Formula & Symmetry & Theory & Calculated bandgap [eV] \\
\hline
YCuGeTe$_3$ & Pnma & r2SCAN+rVV10 & 0.7 \\
kyawthuite (bismuth antimonate) & C2/c & GW (G0W0@r2SCAN) & 4.6 \\